the Wannier-Mott model (on r2SCAN's masses and permittivity) run on monoclinic copper germanium sulfide (space group Cc, no. 9) finished: Wannier-Mott exciton radius = 52.6 Å, E_b (Wannier-Mott) = 0.013 eV
the Wannier-Mott model (on r2SCAN's masses and permittivity) run on Sn3Se2Br2 (space group C2/m) finished: Wannier-Mott exciton radius = 34.3 Å, E_b (Wannier-Mott) = 0.020 eV
the Wannier-Mott model (on r2SCAN's masses and permittivity) run on CsSbSCl2 (space group Cm, no. 8) finished: Wannier-Mott exciton radius = 27.4 Å, E_b (Wannier-Mott) = 0.048 eV
the Wannier-Mott model (on r2SCAN's masses and permittivity) run on Li2Ba4Cd3P6 (space group Cmcm, no. 63) finished: Wannier-Mott exciton radius = 16.1 Å, E_b (Wannier-Mott) = 0.047 eV
the Wannier-Mott model (on r2SCAN's masses and permittivity) run on Rb2Sn2O3 (space group R-3m) finished: Wannier-Mott exciton radius = 16.1 Å, E_b (Wannier-Mott) = 0.103 eV
the Wannier-Mott model (on r2SCAN's masses and permittivity) run on KSn2I5 (space group I4/mcm, no. 140) finished: Wannier-Mott exciton radius = 11.0 Å, E_b (Wannier-Mott) = 0.110 eV
the Wannier-Mott model (on r2SCAN's masses and permittivity) run on PbCl2-type BaBrCl (space group Pnma) finished: Wannier-Mott exciton radius = 4.5 Å, E_b (Wannier-Mott) = 0.478 eV
the Wannier-Mott model (on r2SCAN's masses and permittivity) run on CsGe2Br5 (space group P2_1/m, no. 11) finished: Wannier-Mott exciton radius = 7.7 Å, E_b (Wannier-Mott) = 0.208 eV
the Wannier-Mott model (on r2SCAN's masses and permittivity) run on thallium dilead pentabromide (space group I4/mcm, no. 140) finished: Wannier-Mott exciton radius = 7.4 Å, E_b (Wannier-Mott) = 0.183 eV
the Wannier-Mott model (on r2SCAN's masses and permittivity) run on Nb2VN5 (space group Cmcm, no. 63) finished: Wannier-Mott exciton radius = 31.2 Å, E_b (Wannier-Mott) = 0.015 eV
the Wannier-Mott model (on r2SCAN's masses and permittivity) run on WMo2Se6 (space group P-6m2) finished: Wannier-Mott exciton radius = 12.1 Å, E_b (Wannier-Mott) = 0.056 eV
the Wannier-Mott model (on r2SCAN's masses and permittivity) run on 2H-WS2 (space group P63/mmc) finished: Wannier-Mott exciton radius = 16.7 Å, E_b (Wannier-Mott) = 0.043 eV
the Wannier-Mott model (on r2SCAN's masses and permittivity) run on NaMgSb (space group F-43m) finished: Wannier-Mott exciton radius = 47.6 Å, E_b (Wannier-Mott) = 0.019 eV